Computed values

Task: estimate the r2SCAN meta-GGA result for delta-WN.
Answer: density of electronic states g(E) within roughly 0.2 eV on either side of the Fermi level 0.493 states/eV per atom and Fermi-surface average of vF 7.317 10⁵ m/s